Simulation summary

When NaInTe$_2$ in #140 is calculated with MPB, on r2SCAN+rVV10 with the gap of HSE06 (remark: the shortest wavelength that was tried), the short-wavelength limit of anomalous group-velocity dispersion in a waveguide is 1025 nm.